Simulation summary

r2SCAN+rVV10 predicts that cubic Ir(100) deposited on orthorhombic Zn2SnO4(001) [spinel (100)] has a minimum atom–atom distance between film and substrate of 2.14 Å.
r2SCAN+rVV10 predicts that P-43m Cu3NbSe4(100) on I-4 Cu2ZnSnS4(001) has a minimum atom–atom distance between film and substrate of 2.27 Å.
r2SCAN+rVV10 gives Pm-3m BaZrO3(110) on I-43d Sc4C3(110) a minimum atom–atom distance between film and substrate of 1.97 Å.
r2SCAN+rVV10 predicts that α-W(100) deposited on rock-salt MgO(100) has a minimum atom–atom distance between film and substrate of 2.36 Å and an interface dipole Δ of 2.52 eV.